DFT results

| crystal | space group | theory | result |
|---|---|---|---|
| HgNaSb | P63mc | r2SCAN+rVV10 | free-carrier plasma frequency 0.84 eV; rms electron group velocity at E_F 4.20 ×10⁵ m/s; ρλ 349 ×10⁻¹⁶ Ω m²; lowest free-carrier plasma energy 0.63 eV; ω_p,max 0.93 eV; figure of merit ρλ along the optimal transport axis 330 ×10⁻¹⁶ Ω m² |
| Al3In8Sr3 | Immm | DFT-r2SCAN | free-carrier plasma frequency 4.45 eV; rms electron group velocity at E_F 7.50 ×10⁵ m/s; ρλ 20.0 ×10⁻¹⁶ Ω m²; lowest free-carrier plasma energy 3.65 eV; ω_p,max 5.13 eV; figure of merit ρλ along the optimal transport axis 15.1 ×10⁻¹⁶ Ω m² |
| Sr3Pd6Ga2 | Im-3m | DFT-r2SCAN | free-carrier plasma frequency 3.21 eV; rms electron group velocity at E_F 4.37 ×10⁵ m/s; ρλ 21.8 ×10⁻¹⁶ Ω m² |
| In3Pd12Y | P4/mmm | DFT-r2SCAN | free-carrier plasma frequency 3.76 eV; rms electron group velocity at E_F 3.56 ×10⁵ m/s; ρλ 14.7 ×10⁻¹⁶ Ω m²; lowest free-carrier plasma energy 2.93 eV; ω_p,max 4.11 eV; figure of merit ρλ along the optimal transport axis 12.8 ×10⁻¹⁶ Ω m² |
| ZnPdIrZr | I-4m2 | DFT-r2SCAN | free-carrier plasma frequency 4.83 eV; rms electron group velocity at E_F 7.04 ×10⁵ m/s; ρλ 15.0 ×10⁻¹⁶ Ω m²; lowest free-carrier plasma energy 2.57 eV; ω_p,max 7.53 eV; figure of merit ρλ along the optimal transport axis 6.21 ×10⁻¹⁶ Ω m² |
| SnPd7As2Te2 | I4/mmm | DFT-r2SCAN | free-carrier plasma frequency 4.54 eV; rms electron group velocity at E_F 6.53 ×10⁵ m/s; ρλ 18.1 ×10⁻¹⁶ Ω m²; lowest free-carrier plasma energy 1.32 eV; ω_p,max 5.48 eV; figure of merit ρλ along the optimal transport axis 12.6 ×10⁻¹⁶ Ω m² |
| Ti3FeN | Cmcm | DFT-r2SCAN | free-carrier plasma frequency 1.47 eV; rms electron group velocity at E_F 1.61 ×10⁵ m/s; ρλ 40.0 ×10⁻¹⁶ Ω m²; lowest free-carrier plasma energy 1.01 eV; ω_p,max 1.92 eV; figure of merit ρλ along the optimal transport axis 25.0 ×10⁻¹⁶ Ω m² |
| NbMnNi | Imma | DFT-r2SCAN | free-carrier plasma frequency 2.29 eV; rms electron group velocity at E_F 1.50 ×10⁵ m/s; ρλ 15.8 ×10⁻¹⁶ Ω m²; lowest free-carrier plasma energy 2.10 eV; ω_p,max 2.48 eV; figure of merit ρλ along the optimal transport axis 13.4 ×10⁻¹⁶ Ω m² |
| Ca3Cu4Zn2 | C2/m | DFT-r2SCAN | free-carrier plasma frequency 4.85 eV; rms electron group velocity at E_F 6.11 ×10⁵ m/s; ρλ 13.8 ×10⁻¹⁶ Ω m²; lowest free-carrier plasma energy 4.01 eV; ω_p,max 5.63 eV; figure of merit ρλ along the optimal transport axis 10.5 ×10⁻¹⁶ Ω m² |
| Co3MnHf4 | Pmmm | DFT-r2SCAN | free-carrier plasma frequency 3.68 eV; rms electron group velocity at E_F 4.81 ×10⁵ m/s; ρλ 18.7 ×10⁻¹⁶ Ω m²; lowest free-carrier plasma energy 3.40 eV; ω_p,max 3.83 eV; figure of merit ρλ along the optimal transport axis 17.0 ×10⁻¹⁶ Ω m² |
| Zr3Al4C6 | R-3m | DFT-r2SCAN | free-carrier plasma frequency 2.56 eV; rms electron group velocity at E_F 4.48 ×10⁵ m/s; ρλ 38.2 ×10⁻¹⁶ Ω m²; lowest free-carrier plasma energy 0.85 eV; ω_p,max 3.07 eV; figure of merit ρλ along the optimal transport axis 26.8 ×10⁻¹⁶ Ω m² |
| Zn2KRb3F9 | P-3m1 | DFT-r2SCAN | free-carrier plasma frequency 0.64 eV; rms electron group velocity at E_F 0.96 ×10⁵ m/s; ρλ 128 ×10⁻¹⁶ Ω m²; lowest free-carrier plasma energy 0.46 eV; ω_p,max 0.71 eV; figure of merit ρλ along the optimal transport axis 110 ×10⁻¹⁶ Ω m² |